Computed values

strontium copper tin antimonide Sr2Cu4SnSb3 (space group P-4m2, no. 115), 119Sn Mössbauer spectroscopy; DFT-r2SCAN; isomeric shift of Sn referred to CaSnO3 or SnO2 2.30 mm/s; nuclear quadrupole splitting of Sn 2.02 mm/s; Sn-site Vzz -24.4 ×10²¹ V/m²; EFG asymmetry parameter η at the Sn site 0.00